DFT results

At the DFT-HSE06 level, trigonal Rb3SrNi2F9 (No. 164) shows a theoretical smallest direct gap of 6.52 eV.
According to DFT-HSE06, monoclinic CuAuSiTe3 (No. 9) has a theoretical smallest direct gap of 0.86 eV.
According to DFT-HSE06, tetragonal Rb2USCl5 (No. 107) has a theoretical smallest direct gap of 3.16 eV.
According to DFT-r2SCAN, monoclinic BaVF7 (No. 11) has a theoretical smallest direct gap of 2.76 eV.